Calculated properties

- TiNi<sub>3</sub> (R-3m): DFT-PBE net magnetic moment 0.0 μB/atom